{"compound": "NbVO5", "space_group": "P4/nmm", "system": "(102) surface, ending in O (out of VO3) over O, half a plane of O, Nb, VO3, O, VO2 (out of VO3) and Nb, from the bulk band edges", "method": "r2SCAN meta-GGA", "surface ionization energy [eV]": 8.9}